Task: estimate the r2SCAN+U result for Ca₂ScWO₆ (space group P2₁/c, #14).
Answer: absolute local spin moment on W including SOC 0.42 μ_B and total spin magnetization with SOC 0.97 μB per formula unit

Task: estimate the optPBE-vdW result for GeSe (space group I4/m, #87).
Answer: E_f -0.17 eV atom⁻¹
In the lab, GeSe (Pnma) shows a formation enthalpy of -50.3 kJ/mol (298.15 K, fluorine combustion calorimetry).

Task: estimate the r2SCAN result for a dilute Ru solute in B20 CoSi (space group P213) (remark: it replaces Co; with a chemical potential of -0.71 eV for the replaced atom).
Answer: E_sol relative to the pure solute element -0.59 eV

Q: What does r2SCAN give for V₆RhAs (space group Pm3̄, #200)?
A: The Re εr at 633 nm wavelength is -13 and the dielectric loss factor ε″ at 633 nm wavelength is 35.

Q: What does r2SCAN give for MgGa2O4 (space group P4122) (at 600 K)?
A: The κL along a in a single 100 nm grain is 6.2 W/(m·K), the lattice contribution to the thermal conductivity along b within one grain of size 100 nm is 6.2 W/(m·K) and the lattice thermal conductivity along the c axis within a single 100 nm grain is 6.8 W/(m·K).

Q: What does r2SCAN+rVV10 shifted to the HSE06 gap give for C₁₆H₁₅N₃O₂S (space group P1̄, #2)?
A: The calculated optical absorption onset relative to Eg is 0.00 eV, the absorption threshold for vertical transitions at α = 10 μm⁻¹ is 2.89 eV, the linear absorption coefficient (direct transitions, 589 nm) is 0.00 per μm and the maximum theoretical PV efficiency for a 0.5-micrometer-thick absorber (direct absorption only) is 6.2 %.

Q: What does r2SCAN with HSE06's opening give for a-SiO₂/largely crystalline HfO₂ with a mixed TaO_x–YO_x layer (75% Ta, 25% Y) (remark: a learned potential made the glass)?
A: The calculated bandgap (slab calculation) is 4.767 eV.

Q: What does HSE12s give for the (110) surface of LaScZn2 (space group P4/mmm) (4.9 Å film)?
A: The electronic density of states near the Fermi level (within about 0.2 eV) is 1.063 states/eV per atom.

Task: estimate the PET-OMat-S (machine-learned potential) result for CsNaInBi (space group R3m).
Answer: bulk elastic modulus 11 GPa

Q: What does r2SCAN give for ZrTa₅C₆ (space group C2/m, #12)?
A: The net magnetic moment μ is 0.00 Bohr magnetons per atom.

Task: estimate the r2SCAN result for Sr₃Ni₄In₂ (space group C2/m, #12).
Answer: imaginary part of the dielectric constant due to interband transitions at 3 eV 7.4 and imaginary part of the dielectric constant due to interband transitions at 5 eV 3.3

Q: What does r2SCAN give for Y₃Zr₄ (space group P6₃/m, #176)?
A: The Y 4d contribution to N(EF) in states per eV per Y atom is 1.29 and the Zr 4d contribution to N(EF) in states per eV per Zr atom is 1.22.

Q: What does r2SCAN give for PbCH₅SBr₃ (space group Pm, #6)?
A: The mh at 16° to the (001) plane normal is 0.36 m0 and the effective mass of holes in the plane normal to that direction is 0.21 m0.

Q: What does derived from the RPA on the volume (on r2SCAN's orbitals) give for La₃Th₃Si₄ (space group Amm2, #38)?
A: The RPA partial density of Th is 4.43 g/cc.

Q: What does HSE06 give for Li₄Ca(BO₃)₂ (space group Pnnm, #58)?
A: The high-frequency dielectric constant is 2.54, the refractive index n is 1.59, the birefringence δ is 0.091, the reflectivity below the band gap is 0.052 and the αel is 10.4 Å³ per formula unit.

Q: What does r2SCAN+rVV10 give for Tl₂CdSnTe₄ (space group I4̄2m, #121) (remark: without LO-TO splitting)?
A: The highest phonon wavenumber at q = 0 (without LO–TO splitting) is 191 1/cm.

Task: estimate the PBEsol result for PdPtH6 (space group R-3).
Answer: lowest zone-centre optic mode frequency (negative when imaginary) 103.4 1/cm

Q: What does r2SCAN give for LaN₂ (space group C2/c, #15)?
A: The Re εr at 633 nm wavelength is 0.23 and the dielectric loss factor ε″ at 633 nm wavelength is 1.2.

Task: estimate the PBEsol result for Sc₂AuAg₃ (space group P4mm, #99).
Answer: lowest zone-centre optic mode frequency (negative when imaginary) 79.05 1/cm

Q: What does r2SCAN + SOC give for BaHgS2 (space group Pmc21)?
A: The intrinsic electron or hole concentration at 900 K is 1.4e+16 per cm³.

Q: What does r2SCAN give for MnRu₅Ga₄ (space group P4/mmm, #123)?
A: The plasma frequency is 5.05 eV, the root mean square (RMS) electron velocity on the Fermi surface is 4.50 ×10⁵ m/s, the ρ0λ product is 11.1 ×10⁻¹⁶ Ω m², the lowest plasma frequency ωp is 2.07 eV, the ωp,max is 6.01 eV and the resistivity scaling figure of merit ρλ for the best axis is 7.98 ×10⁻¹⁶ Ω m².

Task: estimate the r2SCAN result for CsUO₃F (space group P2₁/m, #11).
Answer: mean on-site force constant Φii of Cs 37 N/m, mean on-site force constant Φii of U 662 N/m, mean on-site force constant Φii of O 204 N/m and mean on-site force constant Φii of F 54 N/m

Q: What does HSE06 give for TlAmBr3 (space group Cmcm)?
A: The calculated band-gap energy is 1.64 eV.

Q: What does the study of a defect (r2SCAN, against HSE06's band edges) give for interstitial H in Na3LiBe4Sb4 (space group P-3m1)?
A: The energy of formation of the defect with the Fermi energy at the gap centre, in the growth limit that favours it is 0.91 eV.